Computed values

## BAl3N2As2 (Cm)
r²SCAN results
cell volume (Z = 2): 223.4 Å³

## Sc4BN5 (Cmcm)
r²SCAN results
unit cell volume: 438.0 Å³
number of atoms in the cell: 40

## barium manganese tantalum nitride BaMnTaN3 (P21)
r²SCAN results
unit-cell volume: 196.3 Å³
number of atoms in the cell: 12

## barium nickel arsenide Ba3Ni3As4 (P2/m)
r²SCAN results
volume of the unit cell: 240.8 Å³
number of formula units Z: 1